{"compound": "PdPtNb2", "space_group": "P4/mmm, no. 123", "method": "PET-OMat-S (machine-learned potential)", "cell volume (Z = 1) [Å³]": 65.85}
{"compound": "ZnAg3", "space_group": "Pm-3m", "method": "DFT (r2SCAN)", "cell volume [Å³]": 65.96, "number of atoms in the cell": 4}
{"compound": "In4CuNi2", "space_group": "I4/mmm, no. 139", "method": "DFT (PBEsol)", "unit cell volume (14 atoms) [Å³]": 240.1}
{"compound": "Gd3FeO6", "space_group": "Cmc21", "method": "hybrid DFT (HSE06)", "cell volume (40 atoms) [Å³]": 556.8, "volume per atom [Å³]": 13.92}
{"compound": "Sn2PtGd", "space_group": "P4/mmm, no. 123", "method": "MACE-MPA-0 (machine-learned potential)", "volume of the conventional unit cell (Z = 1) [Å³]": 90.49}
{"compound": "PbSn2F6", "space_group": "P1", "method": "r²SCAN+rVV10", "conventional cell volume (9 atoms) [Å³]": 154.8}
{"compound": "B13P2", "space_group": "R-3m", "method": "r²SCAN-L", "unit-cell volume (hexagonal axes) [Å³]": 403.3, "number of atoms in the cell": 45}
{"compound": "SnPd2Ba", "space_group": "Pmmn, no. 59", "method": "r²SCAN+rVV10", "cell volume V [Å³]": 203.4, "number of formula units Z": 2}
{"compound": "Cu3ClI2", "space_group": "Imm2, no. 44", "method": "DFT (PBEsol)", "unit-cell volume [Å³]": 285.9, "number of formula units Z": 2}
{"compound": "Bi2GeO5", "space_group": "Cmc2_1, no. 36", "method": "MACE-MPA-0 (machine-learned potential)", "unit-cell volume (32 atoms) [Å³]": 487.7}
{"compound": "PZO (PbZrO3)", "space_group": "Amm2, no. 38", "method": "DFT (PBEsol)", "conventional cell volume [Å³]": 144.2, "number of formula units Z": 2}
{"compound": "CaSr2Cl6", "space_group": "Immm, no. 71", "method": "HSE06+D3", "cell volume [Å³]": 487.8, "number of formula units Z": 2}
{"compound": "CdSiN2", "space_group": "I-42d, no. 122", "method": "TPSS", "cell volume V (16 atoms) [Å³]": 191.3}
{"compound": "ZrKPBr2", "space_group": "P-6m2, no. 187", "method": "DFT (PBEsol)", "unit-cell volume [Å³]": 154.2, "number of atoms in the cell": 5}
{"compound": "RbSbAsF7", "space_group": "P2_1, no. 4", "method": "r²SCAN+D3", "cell volume (20 atoms) [Å³]": 356.8, "volume per atom [Å³]": 17.84}
{"compound": "ScNiRh", "space_group": "Imma", "method": "DFT (r2SCAN)", "unit cell volume (12 atoms) [Å³]": 177.2}